{"formula": "Ni3Ga", "sg": "I4/mmm", "xc": "r²SCAN", "magnetization M [μB per atom]": 0.20, "expt.": "Ni3Ga (Pm-3m): saturation moment per atom = 0.029 μB (doped with 0.1 at.% Fe; printed per Fe atom, magnetization)"}
{"formula": "Tl₂Np₂PuS₆", "sg": "C2/m", "xc": "r2SCAN+rVV10", "magnetization M [μB per atom]": 0.00}
{"formula": "CuSc₂O₃(TeO₃)", "sg": "P1̄", "xc": "r2SCAN+rVV10", "magnetization M [μB per atom]": 0.00}
{"formula": "Mg₂CdSe₃", "sg": "Cc", "xc": "r2SCAN+rVV10", "magnetization M [μB per atom]": 0.00}
{"formula": "diiron carbide", "sg": "I4/mcm", "xc": "GGA-PBEsol", "magnetization M [μB per atom]": 1.06, "expt.": "Fe2C (ε): saturation moment per atom = 1.15 μB"}
{"formula": "Tl₂UBr₂Cl₄", "sg": "C2/m", "xc": "r2SCAN+U", "magnetization M [μB per atom]": 0.22}
{"formula": "TiTaMn", "sg": "Imma", "xc": "r²SCAN", "magnetization M [μB per atom]": 0.16}
{"formula": "La₅Pt₂Bi", "sg": "I4/mcm", "xc": "r²SCAN", "magnetization M [μB per atom]": 0.08}